DFT results

Q: What does r2SCAN+rVV10 give for BiOF(001) with a Pt(100) overlayer?
A: The shortest distance across the interface is 2.38 Å and the interface dipole potential step ΔV is 0.927 eV.

Task: estimate the vdW-DF-cx result for Al$_2$AuLiS$_4$ (space group I$\bar{4}$).
Answer: E$_{form}$ -1.10 eV atom⁻¹

Task: estimate the r2SCAN+D3(BJ)-ATM result for Sn$_2$ZnHgSb$_4$ (space group I$\bar{4}$).
Answer: calculated electronic band gap 0.00 eV

Q: What does r2SCAN+rVV10 give for FeNiCuS$_4$ (space group C2/m)?
A: The V/N is 17.2 Å³/atom.